Calculated properties

C6H4N10S2Zn (space group C2/c) / r2SCAN+rVV10 / hydrostatic pressure coefficient of the energy gap: 65.2 meV/GPa / theoretical dE_g/d ln V: -0.77 eV / theoretical volume deformation potential of the minimum direct band gap: -0.30 eV / bulk modulus B: 11.8 GPa
C12H22ClNO4 (space group P21) / r2SCAN+rVV10 / hydrostatic pressure coefficient of the energy gap: -84.6 meV/GPa / theoretical dE_g/d ln V: 1.25 eV / bulk modulus B: 14.8 GPa